Simulation summary

strontium cobalt tungstate (P-1, no. 2); r2SCAN+U and HSE06; static dielectric constant 22 [measured: Sr(Co0.5W0.5)O3 (alloy, I4/m): static permittivity = 21 (ceramic, microwave frequency)]
Hf2Ni3AuAl2 (P3m1); r2SCAN; λ at the reflectance dip 660 nm; reflectance at the dip 36 %
hexagonal Ta<sub>4</sub>SiC<sub>2</sub>As (P-6m2); r2SCAN; n(Ta 5d) per atom summed over filled states 4.0; band center ε_5d − E<sub>F</sub> of occupied Ta states -4.00 eV; n(Si 3p) per atom summed over filled states 2.9; band center ε_3p − E<sub>F</sub> of occupied Si states -3.43 eV; n(C 2p) per atom summed over filled states 3.3; band center ε_2p − E<sub>F</sub> of occupied C states -5.26 eV
Ca2Pd2Bi (Fdd2); r2SCAN; mean atomic volume 24 Å³ per atom
monoclinic Ca<sub>5</sub>Si<sub>2</sub>N<sub>6</sub> (C2/c); r2SCAN shifted to the HSE06 gap; RI (λ = 589 nm, ⊥ ab plane) 2.19; RI at 589 nm (along b) 2.23; refractive index n<sub>a</sub> at 589 nm 2.25
MgGa2SiN4 (Pmn21); a fit to the RPA's screening (on r2SCAN's bands); screening parameter μ 1.40 Å⁻¹
tetragonal Mg<sub>14</sub>ZnNiO<sub>16</sub> (P4/mmm); r2SCAN+U; average vibrational frequency of the magnesium atoms 349 cm-1; average vibrational frequency of the zinc atoms 186 cm-1; average vibrational frequency of the nickel atoms 230 cm-1; average vibrational frequency of the oxygen atoms 445 cm-1
Ti5Ru4Pd (P4/mmm); r2SCAN; formation energy -0.8 eV atom⁻¹
tetragonal Ti<sub>5</sub>Co<sub>4</sub>Ag (P4/mmm); SevenNet-l3i5 (machine-learned potential); compression modulus 141 GPa
tetragonal YCoP<sub>2</sub> (I-4m2); optB88-vdW (remark: without LO-TO splitting); top zone-centre optical mode 378 cm-1
Hf4IrAg (P4/mmm); r2SCAN; ρλ along the worst axis 45.6 ×10⁻¹⁶ Ω m²
monoclinic NaP<sub>3</sub>O<sub>8</sub> (C2/m); r2SCAN shifted to the HSE06 gap; direct absorption onset at α = 1 μm⁻¹ 7.35 eV; calculated onset–gap separation (E<sub>onset</sub> − E<sub>gap</sub>) 0.69 eV; direct absorption onset at α = 10 μm⁻¹ 8.26 eV; direct absorption coefficient at 589 nm 0.00 per μm; photovoltaic efficiency limit of a 0.5 μm film from direct optical transitions 0.0 %
orthorhombic Ca<sub>2</sub>ZnAsP (Cmc2<sub>1</sub>); r2SCAN; E<sub>hull</sub> 0.0 meV atom⁻¹; cohesive energy 3.54 eV atom⁻¹; D<sub>calc</sub> 3.65 g cm⁻³
orthorhombic Pd<sub>5</sub>Pt<sub>6</sub>Ga (Immm); r2SCAN; reflectance at 450 nm 66 %; reflectance at 550 nm 71 %; reflectance at 633 nm 74 %; reflectance at 650 nm 74 %
KTbS<sub>2</sub>(0001) with a BaS<sub>3</sub>(101) overlayer; r2SCAN+rVV10 with HSE06 band edges (remark: 4f levels left out); valence band offset E<sub>v</sub>(BaS<sub>3</sub>) − E<sub>v</sub>(KTbS<sub>2</sub>) 0.34 eV; conduction band offset E<sub>c</sub>(BaS<sub>3</sub>) − E<sub>c</sub>(KTbS<sub>2</sub>) -0.35 eV
cubic ScMgIrSn (F-43m), 193Ir Mössbauer effect; r2SCAN; Ir Mössbauer isomer shift with respect to iridium metal -0.13 mm/s; quadrupole splitting ΔE<sub>Q</sub> of Ir 0.00 mm/s